{"formula": "(NH3OH)2SiF6·2H2O", "sg": "C2/c", "xc": "r2SCAN+rVV10", "m*h,b [m_e]": 9.7, "hole effective mass at 9° from the c axis [m_e]": 18}
{"formula": "CmBr2F", "sg": "R3m", "xc": "r2SCAN+rVV10", "effective mass of holes in the a–b plane [m_e]": 2.9, "hole mass parallel to the c-axis [m_e]": 0.50}
{"formula": "NpLa2Rb3Se6", "sg": "C2/m", "xc": "r2SCAN+rVV10", "hole effective mass along the a axis [m_e]": 2.9, "m*h,b [m_e]": 3.0, "out-of-plane hole effective mass (⊥ ab) [m_e]": 31}
{"formula": "CoLi4GeO6", "sg": "C2", "xc": "r2SCAN+U", "hole effective mass at 4° from [101] [m_e]": 1.4, "m*h,b [m_e]": 2.9, "hole effective mass at 6° from [10−1] [m_e]": 21}
{"formula": "CdLi2SiO4", "sg": "Pnma", "xc": "DFT-r2SCAN", "hole mass parallel to the c-axis [m_e]": 2.2, "m*h,b [m_e]": 5.8, "hole effective mass along the a axis [m_e]": 9.9}
{"formula": "GdLiBr4", "sg": "I41/a", "xc": "r2SCAN+rVV10", "effective mass of holes in the a–b plane [m_e]": 4.5, "hole mass parallel to the c-axis [m_e]": 1.1}
{"formula": "Bi2OF4", "sg": "C2/c", "xc": "DFT-r2SCAN", "m*h,b [m_e]": 1.5, "hole effective mass at 3° from the c axis [m_e]": 5.5, "mh* (3° from a*) [m_e]": 23}
{"formula": "Bi2RaLi4", "sg": "R-3m", "xc": "r2SCAN+rVV10", "effective mass of holes in the a–b plane [m_e]": 0.36, "hole mass parallel to the c-axis [m_e]": 1.2}
{"formula": "CrYNdN4", "sg": "P21/m", "xc": "DFT-r2SCAN", "m*h,b [m_e]": 0.69, "hole effective mass at 7 degrees from the crystallographic a direction [m_e]": 3.5, "effective mass of holes at 7° to the ab-plane normal [m_e]": 5.3}
{"formula": "CsRuS2O8", "sg": "C2/m", "xc": "DFT-r2SCAN", "hole effective mass along the a axis [m_e]": 4.4, "m*h,b [m_e]": 6.0}
{"formula": "Y6C3SeS2", "sg": "C2/m", "xc": "DFT-r2SCAN", "m*h,b [m_e]": 0.43, "hole effective mass at 8° from the c axis [m_e]": 0.45, "mh* (8° from a*) [m_e]": 0.52}
{"formula": "MoNa2F6", "sg": "P42/mnm", "xc": "r2SCAN+U", "hole mass parallel to the c-axis [m_e]": 34}
{"formula": "CrHoO4Br", "sg": "C2/m", "xc": "DFT-r2SCAN", "hole mass parallel to the c-axis [m_e]": 0.31}
{"formula": "IrBaH5", "sg": "Pna21", "xc": "DFT-r2SCAN", "hole mass parallel to the c-axis [m_e]": 2.0, "hole effective mass along the a axis [m_e]": 25, "m*h,b [m_e]": 39}
{"formula": "ScAsS", "sg": "Pnma", "xc": "DFT-r2SCAN", "hole effective mass along the a axis [m_e]": 0.35, "hole mass parallel to the c-axis [m_e]": 0.51, "m*h,b [m_e]": 0.55}
{"formula": "TbGdCl6", "sg": "C2", "xc": "r2SCAN+rVV10", "effective mass of holes at 4° to the ab-plane normal [m_e]": 0.83, "m*h,b [m_e]": 3.7, "hole effective mass at 4 degrees from the crystallographic a direction [m_e]": 3.9}
{"formula": "NaKCsH3", "sg": "P21/m", "xc": "DFT-r2SCAN", "hole effective mass at 11° from [101] [m_e]": 1.4, "hole effective mass at 8° from [10−1] [m_e]": 2.0, "m*h,b [m_e]": 2.0}
{"formula": "MgSO4", "sg": "Pnma", "xc": "DFT-r2SCAN", "hole effective mass along the a axis [m_e]": 1.6, "hole mass parallel to the c-axis [m_e]": 2.3, "m*h,b [m_e]": 17}
{"formula": "YSb3O9", "sg": "Cmcm", "xc": "DFT-r2SCAN", "m*h,b [m_e]": 1.3, "hole effective mass along the a axis [m_e]": 1.5}
{"formula": "Zr2CuLi3S6", "sg": "C2/m", "xc": "DFT-r2SCAN", "mh* (14° from a*) [m_e]": 0.74, "m*h,b [m_e]": 0.77, "hole effective mass at 14° from the c axis [m_e]": 1.5}
{"formula": "CoZnAs2O7", "sg": "P21/c", "xc": "r2SCAN+U", "hole effective mass perpendicular to that direction [m_e]": 12}
{"formula": "gratonite (Pb9As4S15)", "xc": "r2SCAN+rVV10", "effective mass of holes in the a–b plane [m_e]": 3.7, "hole mass parallel to the c-axis [m_e]": 0.91}
{"formula": "MnLiP4O12", "sg": "P1", "xc": "r2SCAN+U", "hole effective mass at 2° from [1−10] [m_e]": 9.8, "hole effective mass at 15° from [110] [m_e]": 47}
{"formula": "MnSn3Br8", "sg": "R-3m", "xc": "r2SCAN+U+rVV10", "effective mass of holes in the a–b plane [m_e]": 2.5, "hole mass parallel to the c-axis [m_e]": 2.1}
{"formula": "AcBaF5", "sg": "C2/c", "xc": "DFT-r2SCAN", "mh* (18° from a*) [m_e]": 1.6, "hole effective mass at 18° from the c axis [m_e]": 3.1}
{"formula": "Ba2P2O7", "sg": "Pnma", "xc": "DFT-r2SCAN", "hole effective mass along the a axis [m_e]": 2.6, "m*h,b [m_e]": 2.9}
{"formula": "MnNaRb2O4", "sg": "P21/m", "xc": "r2SCAN+U", "m*h,b [m_e]": 4.2, "hole effective mass at 17° from [101] [m_e]": 18, "hole effective mass along [10−1] [m_e]": 36}
{"formula": "Cr2RbCs3Br9", "sg": "P-3m1", "xc": "r2SCAN+U+rVV10", "effective mass of holes in the a–b plane [m_e]": 1.4, "hole mass parallel to the c-axis [m_e]": 1.9}
{"formula": "C11H17FN8O3", "sg": "P-1", "xc": "r2SCAN+rVV10", "hole effective mass at 16° from [01−1] [m_e]": 8.1, "hole effective mass at 12° from [1−1−1] [m_e]": 13, "hole effective mass at 21° from [110] [m_e]": 32}
{"formula": "As2OS2", "sg": "P1", "xc": "r2SCAN+rVV10", "effective mass of holes at 10° to the b-axis [m_e]": 0.25, "mh* (31° from a*) [m_e]": 1.4, "hole effective mass at 5° from [1−11] [m_e]": 2.4}
{"formula": "AgPtInO4", "sg": "Imma", "xc": "DFT-r2SCAN", "hole effective mass along the a axis [m_e]": 0.80, "hole mass parallel to the c-axis [m_e]": 1.6, "m*h,b [m_e]": 36}
{"formula": "RbNa2YCl6", "sg": "R3", "xc": "r2SCAN+rVV10", "effective mass of holes in the a–b plane [m_e]": 5.6, "hole mass parallel to the c-axis [m_e]": 22}